When a vacancy on the phosphorus sublattice in magnesium phosphide (Ia-3, No. 206) (Wyckoff position 8a at (0, 0, 0), chemical potentials most favourable to the defect) is calculated with r2SCAN with HSE06 band edges, the ΔHf (EF = E_VBM + Eg/2) is 1.11 eV.